According to r2SCAN+rVV10, Cu6AuGe (P-6m2) has a mass density of 10.76 g/cc, a formation energy with respect to competing phases of 6 meV atom⁻¹, an E_coh per atom of 4.10 eV atom⁻¹ and a density of states at the Fermi level of 0.30 per eV per atom.